Calculated properties

- BaBi(CO3)2 (C2/c): r²SCAN Bi quadrupolar coupling magnitude 1325 MHz, highest nuclear quadrupole resonance frequency of bismuth 220 MHz, EFG asymmetry parameter η at the C site 0.29
- PdPtAgZn (P4mm): r²SCAN Pd 4d electron count per atom (filled states) 9.6, palladium 4d band centre (filled states only, Fermi level at zero) -2.48 eV, Pt 5d electron count per atom (filled states) 9.3, platinum 5d band centre (filled states only, Fermi level at zero) -2.79 eV, Ag 4d electron count per atom (filled states) 9.8, silver 4d band centre (filled states only, Fermi level at zero) -4.29 eV
- K₄CrPu₃S₈ (No. 166): r2SCAN+rVV10 magnetic moment 1.12 μ_B/atom
- SrZrPt₂ (No. 123): GGA-PBEsol (remark: doubtful) average Fermi velocity 4.610 10⁵ m/s
- TlPbIn9Hf3(BO3)14 (R3): r²SCAN crystallographic density Dx 5.90 g/cm³, E_hull (compound itself excluded from the hull) 22 meV atom⁻¹, cohesive energy Ec 6.06 eV per atom
- CaLaY (No. 129): r²SCAN formation energy per atom 0.04 eV per atom
- SrMnPtO₆ (No. 149): HSE computed energy gap 1.13 eV
- BaZnSn (No. 129): HSE computed energy gap 0.00 eV
- ZnPdF₆ (No. 148), H at an interstitial site (Hᵢ): r2SCAN with HSE06 band edges E_ZPL (hole capture, initial charge 0) 2.62 eV, relaxation energy for hole capture in charge state 0 0.63 eV, peak photon energy emitted if hole capture by the 0 charge state is radiative 2.00 eV, luminescence band width at 300 K for capture of a hole by the defect with charge 0 0.49 eV
- cubic MgAu(100)/orthorhombic LaOS(111) interface: r2SCAN+rVV10 shortest nearest-neighbor distance across the interface 1.92 Å, interface dipole 1.27 eV
- Li₂Si₃O₇ (No. 57), -0.8% strain applied along the [100] axis: rigid-ion Morse (force field) strain energy Es 0.194 meV atom⁻¹, applied uniaxial stress (σ > 0 for tension) -0.656 GPa
- D022 TiAl₃: PBE+D3 atomic volume 15.3 Å^3/atom
- NbCrB (Pnma): r²SCAN (remark: metallic, and in good metals electrons carry most of the heat) ratio of bulk to shear moduli (K/G) 1.52, longitudinal wave speed cL 8.25 km/s, transverse sound velocity 4.88 km/s, vm 5.41 km/s, Debye characteristic temperature 714 K, minimum lattice thermal conductivity 2.0 W m⁻¹ K⁻¹
- PdPt₆Zn₂ (No. 12): r²SCAN formation energy per atom -0.27 eV per atom
- HfCrSb₄ (No. 8): r²SCAN slope of ln(magnetic moment) vs. ln(volume) 0.91, bulk modulus B 58.6 GPa
- NaLi₈NSe₃ (No. 221): r²SCAN minimum lithium–nitrogen bond distance d_min 2.11 Å, minimum lithium–selenium bond distance d_min 2.67 Å, minimum sodium–selenium bond distance d_min 2.90 Å
- SrSc₂Si₃O₁₀ (No. 11): r²SCAN energy above the convex hull 0.0 meV atom⁻¹, cohesive energy Ec 6.66 eV per atom, crystallographic density Dx 3.63 g/cm³
- AsTe3 (R-3m): r2SCAN+rVV10 total DOS at the Fermi energy calculated with SOC 0.52 per eV per atom
- MgBr₂·2H₂O (No. 12): r2SCAN+rVV10 mean vibrational wavenumber of the Mg sublattice 254 cm-1, mean vibrational wavenumber of the O sublattice 388 cm-1, mean vibrational wavenumber of the H sublattice 1609 cm-1, mean vibrational wavenumber of the Br sublattice 99 cm-1
- MgCdTe2 (Amm2): r²SCAN bandgap (r2SCAN, SOC not included) 1.91 eV
- MgBeCd₂Te₄ (No. 156): HSE formation energy per atom -0.60 eV per atom
- Sc₈CoAl₃ (No. 186): r²SCAN partial DOS of Sc 3d states at EF per eV and Sc atom 0.22, partial DOS of Co 3d states at EF per eV and Co atom 0.099, partial DOS of Al 3p states at EF per eV and Al atom 0.099
- SrGeSeO₆ (No. 163): r2SCAN shifted to the HSE06 gap direct absorption edge (α = 1 μm⁻¹) 5.21 eV, computed absorption onset energy minus bandgap 0.34 eV, direct absorption edge (α = 10 μm⁻¹) 5.67 eV, α_dir(589 nm) 0.00 per μm, η_max of an ideal 0.5 μm thick solar cell (direct transitions only) 0.0 %
- junction between In₀.₄₃₇₅Al₀.₃₁₂₅Ga₀.₂₅Sb and InₓAl₁₋ₓAs (x = 0.9375), coherently strained to (110)-oriented GaSb: HSE06 + SOC conduction band offset (In₀.₉₃₇₅Al₀.₀₆₂₅As relative to In₀.₄₃₇₅Al₀.₃₁₂₅Ga₀.₂₅Sb) -1.032 eV, valence band offset (In₀.₄₃₇₅Al₀.₃₁₂₅Ga₀.₂₅Sb relative to In₀.₉₃₇₅Al₀.₀₆₂₅As) 0.679 eV, computed energy gap of In₀.₄₃₇₅Al₀.₃₁₂₅Ga₀.₂₅Sb 0.687 eV, computed energy gap of In₀.₉₃₇₅Al₀.₀₆₂₅As 0.334 eV